First-principles data

Formula	Space group	Functional	Remark	Magnetic moment per formula unit [μB]
Br₂CuTl	I4̄2d	r2SCAN+rVV10	-	0.00
CuGd₂S₄Tl	Cmcm	r2SCAN meta-GGA	-	0.00
Fe₄Ge	I4/m	r2SCAN meta-GGA	-	10.32
AgInMnTe₃	P1	r2SCAN meta-GGA	-	0.00
Hf₄Ni₅Tm	Cmmm	r2SCAN meta-GGA	4f moments left out	0.00
Al₂Au₆Cu	P6̄2m	r2SCAN meta-GGA	-	0.00
NiO	P6₃/mmc	r2SCAN meta-GGA	-	0.00
B₃BeFeMn₃	Pm	r2SCAN meta-GGA	-	8.4
CoFe₃Ni₅Pt₃	Pmm2	optB86b-vdW	another spin order may be lower	14.66
orthorhombic LaYO3	Pnma	r2SCAN meta-GGA	-	0.00
CrFeO₃	R3̄	r2SCAN+U	-	3.0
MgSc₂Se₄	Pmma	r2SCAN meta-GGA	-	0.00